Computed values

- La3AlO6 (space group Cmc2_1), T/K = 600: DFT-r2SCAN a-axis lattice thermal conductivity of a single 100 nm grain 1.4 W m⁻¹ K⁻¹, lattice thermal conductivity κ_L of an individual 100 nm crystallite along the b axis 1.2 W m⁻¹ K⁻¹, lattice thermal conductivity κ_L of an individual 100 nm crystallite along the c axis 1.9 W m⁻¹ K⁻¹
- CuNiAuO4 (space group Imma), T/K = 300: r2SCAN+U (remark: metallic, and in good metals electrons carry most of the heat; the lattice part leaves out scattering by electrons, so may be too high) a-axis lattice thermal conductivity of a single 100 nm grain 4.3 W m⁻¹ K⁻¹, lattice thermal conductivity κ_L of an individual 100 nm crystallite along the b axis 5.2 W m⁻¹ K⁻¹, lattice thermal conductivity κ_L of an individual 100 nm crystallite along the c axis 4.5 W m⁻¹ K⁻¹
- orthorhombic Fe3B (space group Pnma), at 600 K: DFT-r2SCAN (remark: metallic, and in good metals electrons carry most of the heat; by PBEsol, their part is 7.5 W/(m K) at 300 K; the lattice part leaves out scattering by electrons, so may be too high) a-axis lattice thermal conductivity of a single 100 nm grain 5.0 W m⁻¹ K⁻¹, lattice thermal conductivity κ_L of an individual 100 nm crystallite along the b axis 4.5 W m⁻¹ K⁻¹, lattice thermal conductivity κ_L of an individual 100 nm crystallite along the c axis 3.7 W m⁻¹ K⁻¹